At the HSE12 level, rhombohedral RbCrS$_{2}$ (R3m) (remark: another spin order may be lower) shows a net magnetic moment of 3.0 μB per formula unit.

At the HSEsol level, Rb2NaGaAs2 (Ibam) shows a total magnetic moment per formula unit of 0.00 μB.